DFT (r2SCAN) run on MgBa3GeN4 (#52) finished: r.m.s. amplitude of vibration of germanium parallel to the a axis at 298 K = 0.075 Å, rms displacement of Ge along the b axis at 298 K = 0.071 Å, √⟨u_c²⟩ of Ge at 298 K = 0.079 Å, r.m.s. amplitude of vibration of nitrogen parallel to the a axis at 298 K = 0.106 Å, rms displacement of N along the b axis at 298 K = 0.086 Å, √⟨u_c²⟩ of N at 298 K = 0.107 Å
DFT (r2SCAN) run on Sn3W(PO4)6 (R3) finished: effective e_33 along the optimum direction = 0.23 C m⁻², maximum longitudinal piezoelectric strain coefficient = 2.1 pC/N, largest piezoelectric shear constant d = 4.4 pC/N, magnitude of d_h = 0.5 pC/N, maximum longitudinal g coefficient = 31.0 mV m/N, max. thickness-mode k² = 0.6 %
r2SCAN+rVV10 run on SnBi4S7 (#164), (0001) facet, S termination above Bi, S and Bi, from the bulk band edges finished: valence band maximum below the vacuum level = 6.12 eV
DFT (r2SCAN) run on Cd2Pb4Se5S (#12) (remark: doubtful: the cell and its end members may not have kept one structure) finished: formation energy referenced to the Immm phases of Pb2CdS3 and Pb2CdSe3 = 1.600 meV atom⁻¹
HSEsol+SOC run on Sc3BC3, (110) film, about 12 Å thick (on the ordered crystal's own axes), with Hf for the outermost Sc finished: DOS near E_F (about ±0.2 eV) = 0.217 states/eV per atom
r2SCAN+rVV10 run on amorphous Al73Hf20Y7 oxide (remark: a learned potential made the glass) finished: κ_min (Cahill-Pohl, 300 K) = 1.2 W/mK, high-T Cahill-Watson-Pohl minimum thermal conductivity = 1.5 W/mK, longitudinal acoustic (LA) sound velocity v_LA = 6.46 km s⁻¹, v_T = 3.48 km s⁻¹
DFT (r2SCAN) run on WBiY2O8 (#65) finished: optical dielectric constant (real part, 633 nm) = 4.7, ε_2 at 633 nm = 1.4
DFT (r2SCAN) run on Pd3Sr2As5 (#72) finished: Bader partial charge averaged over Sr sites = 1.44 e, Bader partial charge averaged over Pd sites = -0.35 e, Bader partial charge averaged over As sites = -0.37 e
r2SCAN+rVV10 run on VRhSe4 (#2) finished: minimum Rh–Se interatomic distance = 2.48 Å, minimum V–Se interatomic distance = 2.49 Å
hybrid DFT (HSE06) run on CdAg2GeS4 (#33), (110) facet, CdGeS2 termination above AgCdS, from the bulk band edges finished: valence band maximum below the vacuum level = 6.64 eV
r2SCAN+rVV10 run on PNH2F2 (#14) finished: minimum N–H interatomic distance = 1.01 Å, minimum P–F interatomic distance = 1.60 Å
r2SCAN+rVV10 with HSE06 band edges run on BaAsSe3 (#14), point defect V_Se, Wyckoff position 4e (0.36, 0.5, 0.27), at the chemical potential limit most favorable to the defect (remark: further charges may be stable) finished: E_form at the VBM (q = +2) = 0.42 eV, E_form at the VBM (q = +1) = 0.38 eV, E_form at the VBM (q = 0) = 0.62 eV